| compound | method | remark | result |
|---|---|---|---|
| Ca3GeO (110)/SrGa2Te4 (010) interface | r²SCAN+rVV10 | - | work of separation 1.38 J/m²; shortest distance across 2.90 Å; interface dipole -0.34 eV |
| Te2SO7 (010)/tetragonal GeO2 (100) interface | r²SCAN+rVV10 | - | work of separation 0.25 J/m²; shortest distance across 2.20 Å; interface dipole -1.30 eV |
| PdTe (10-10)/AlGaAs2 (100) [zincblende (110)] interface | r²SCAN+rVV10 | this method failed a lab check: work of separation | work of separation 1.01 J/m² |
| Ta (110)/CsCuO (110) interface | r²SCAN+rVV10 | this method failed a lab check: work of separation | work of separation 0.44 J/m² |
| CoSi2 (111)/In2Si2O7 (110) interface | r²SCAN+rVV10 | this method failed a lab check: work of separation | work of separation 1.77 J/m² |
| Mo2C (010)/SrSb2O6 (11-20) interface, lattice match 2 | r²SCAN+rVV10 | this method failed a lab check: work of separation | work of separation 3.48 J/m² |
| Au (111)/MnPS3 (001) interface | r²SCAN+rVV10 | this method failed a lab check: work of separation | work of separation 0.478 J/m² |
| AlAs (110)/Ge (110) interface | r²SCAN+rVV10 | - | work of separation 2.11 J/m²; shortest distance across 2.47 Å; interface dipole -0.29 eV |
| Th2N2Te (103)/HfSe3 (10-1) interface | r²SCAN+rVV10 | - | work of separation 0.84 J/m²; shortest distance across 2.14 Å; interface dipole -1.30 eV |
| Fe2B (101)/Cr3C (001) interface | r²SCAN+rVV10 | - | work of separation 5.84 J/m²; shortest distance across 2.18 Å; contact potential -0.20 eV |
| NaBr (100)/RbH (100) interface | r²SCAN+rVV10 | - | work of separation 0.343 J/m²; shortest distance across 2.84 Å; interface dipole 1.88 eV |
| HfO2 (010) [Pbca]/t-ZrO2 (001) interface | r²SCAN+rVV10 | - | work of separation 3.68 J/m²; shortest distance across 2.00 Å; interface dipole 0.0411 eV |